Crystal, Theory, Remark, Phonon entropy at 300 K [k_B per atom], Zero-point energy (ZPE) [meV per atom]
Si₀.₇₃Al₀.₂₇OxNy glass (N/(N+O) = 0.63), r2SCAN+rVV10, a learned potential made the glass, 1.34, 106
Hf₀.₄₄Y₀.₃₅Ti₀.₂₁O₁.₈₂₅ glass, r2SCAN+rVV10, a learned potential made the glass, 2.39, 66.8
Sn₀.₄₅In₀.₄₂Zn₀.₁₃O₁.₆₆ glass, r2SCAN+rVV10, a learned potential made the glass, 2.56, 63.9
In₀.₄₂Si₀.₃Mg₀.₁₄Zn₀.₁₄O₁.₅₁ glass, r2SCAN+rVV10, a learned potential made the glass, 2.29, 76.7